First-principles data

phonons alone in PBEsol, at 300 K run on AcPd3 [Pm-3m] finished: electron mean free path at 300 K = 31.0 nm
phonons alone in PBEsol, at 300 K run on Au3Cd [Pm-3m] finished: electron mean free path at 300 K = 15.9 nm
phonons alone in PBEsol, at 300 K run on Li3Tl [Fm-3m] finished: electron mean free path at 300 K = 7.2 nm
phonons alone in r²SCAN, at 300 K run on BaAu2 [P6/mmm] finished: electron mean free path at 300 K = 13.6 nm